{"compound": "GaIn₄P₂Sb₃", "space_group": "C2", "method": "r2SCAN", "cell volume V [Å³]": 598.5, "number of formula units Z": 2}
{"compound": "SrAgCrF7", "space_group": "C2", "method": "PBE+U", "unit cell volume (Z = 4) [Å³]": 596.8, "volume per atom [Å³]": 14.92}
{"compound": "InS", "space_group": "Fm-3m", "method": "SevenNet-l3i5 (machine-learned potential)", "volume of the unit cell (8 atoms) [Å³]": 180.4}
{"compound": "WMo2S2Se4", "space_group": "P3m1", "method": "rev-vdW-DF2", "cell volume [Å³]": 181.8, "number of formula units Z": 1}